First-principles data

Compound  Functional  Remark  Result
P41212 SiO2(001) on I-42m Zr3GeO8(001)  r2SCAN+rVV10  -  W_sep 2.83 J m⁻²; shortest interatomic distance across the interface 1.65 Å; interfacial dipole energy 1.06 eV
tetragonal Sn(101)/monoclinic Y₂SiO₅(201̄) interface  r2SCAN+rVV10  this method failed a lab check: work of separation  W_sep 0.63 J m⁻²
rhombohedral PdCoO₂(011̄5)/cubic ZrN(100) interface  r2SCAN+rVV10  -  W_sep 2.84 J m⁻²; shortest interatomic distance across the interface 2.07 Å; contact potential difference 3.58 eV
α-Zn₂SiO₄(112̄0)/cubic RbH(110) interface  r2SCAN+rVV10  -  W_sep 1.46 J m⁻²; shortest interatomic distance across the interface 1.59 Å; interfacial dipole energy 2.36 eV
cubic K₂SnCl₆(110)/rhombohedral B(112̄0) interface  r2SCAN+rVV10  -  W_sep 1.15 J m⁻²; shortest interatomic distance across the interface 1.83 Å; interfacial dipole energy 0.26 eV
Pmn21 Cu3PSe4(110) on F-43m InSb(100)  r2SCAN+rVV10  -  W_sep 0.354 J m⁻²; shortest interatomic distance across the interface 2.56 Å; interfacial dipole energy 0.117 eV
F-43m YNiSb(110) on Fm-3m LiBr(110)  r2SCAN+rVV10  -  W_sep 0.584 J m⁻²; shortest interatomic distance across the interface 2.49 Å; interfacial dipole energy 0.791 eV
rhombohedral Sb(0001)/cubic TaC(100) interface  r2SCAN+rVV10  -  W_sep 0.78 J m⁻²; shortest interatomic distance across the interface 2.88 Å; contact potential difference 0.79 eV
tetragonal NbO₂(100)/hexagonal WSe₂(0001) interface  r2SCAN+rVV10  -  W_sep 0.310 J m⁻²; shortest interatomic distance across the interface 3.00 Å; interfacial dipole energy -0.0557 eV
bcc Ta(100)/tetragonal Ba₂HfS₄(001) interface  r2SCAN+rVV10  this method failed a lab check: work of separation  W_sep 1.34 J m⁻²
cubic GaN(110)/cubic SiGe(110) interface  r2SCAN+rVV10  -  W_sep 2.36 J m⁻²; shortest interatomic distance across the interface 1.78 Å; interfacial dipole energy -0.71 eV
fcc Cu(100)/cubic YN(100) interface  r2SCAN+rVV10  this method failed a lab check: work of separation  W_sep 1.88 J m⁻²